First-principles data

InGa [Pmmn] was studied in DFT-r2SCAN, where its optical dielectric constant (real part, 633 nm) equals -46 and its optical dielectric constant (imaginary part, 633 nm) equals 17. Al1 Pd2 Pt1 [I4/mcm] was studied in DFT-r2SCAN, where its optical dielectric constant (real part, 633 nm) equals -3.7 and its optical dielectric constant (imaginary part, 633 nm) equals 28.